Simulation summary

formula, symmetry, theory, result
monoclinic Sn₄MgSe₅, C2/m, DFT-HSE06, unit cell volume 524.9 Å³; number of atoms in the cell 20
orthorhombic NbBiO₄, Cmc2₁, DFT-r2SCAN, unit cell volume 333.8 Å³; number of formula units Z 4
tetragonal HfMg, P4/nmm, DFT-r2SCAN, unit cell volume (Z = 2) 89.88 Å³; volume per atom 22.47 Å³
triclinic C₁₄H₁₀CuN₂O₈, P1̄, r2SCAN+rVV10, unit cell volume 316.0 Å³; number of atoms in the cell 35